Computed values

Formula & Space group & Functional & Result \\
\hline
N8 Nb5 V2 & Cmcm, #63 & r2SCAN & volume of the conventional unit cell (Z = 4) 631.8 Å³ \\
LaB$_{6}$ (lanthanum hexaboride) & Pm$\bar{3}$m, #221 & BEEF-vdW & volume of the conventional unit cell 71.89 Å³; number of atoms in the cell 7 \\
Ba1 O6 Sn1 Sr1 Ti1 & F$\bar{4}$3m, #216 & AM05+U & volume of the conventional unit cell 525.5 Å³; number of atoms in the cell 40; volume per atom 13.14 Å³ \\
As1 C2 Hf4 Te1 & P$\bar{6}$m2, #187 & r2SCAN+D3(BJ) & volume of the conventional unit cell (8 atoms) 131.6 Å³ \\
Al2 Ba1 O6 Sn1 & I$\bar{4}$2m, #121 & PBEsol & volume of the conventional unit cell (20 atoms) 217.5 Å³ \\
Al1 Cu1 O6 Ti2 & R3, #146 & LDA & volume of the conventional unit cell (hexagonal axes) 284.2 Å³; number of atoms in the cell 30 \\
Mo2CoPt & I4/mmm & PET-OMat-S (machine-learned potential) & volume of the conventional unit cell (Z = 2) 113.5 Å³ \\
La1 Ru1 Sn2 & Cmcm, #63 & r2SCAN & volume of the conventional unit cell 377.4 Å³; number of formula units Z 4 \\
Hf7 Os8 Sc1 & Pm$\bar{3}$m, #221 & r2SCAN & volume of the conventional unit cell (Z = 1) 271.8 Å³ \\
Nb1 O8 V3 & Pm, #6 & PBEsol & volume of the conventional unit cell 134.3 Å³; number of atoms in the cell 12; volume per atom 11.19 Å³ \\
LiAl3SnSb2 & Imm2 & HSEsol & volume of the conventional unit cell (14 atoms) 359.4 Å³; volume per atom 25.67 Å³ \\
Ca2Pb3Ge3 & P-4m2 & PET-MAD-S 1.6 (machine-learned potential) & volume of the conventional unit cell (8 atoms) 200.3 Å³ \\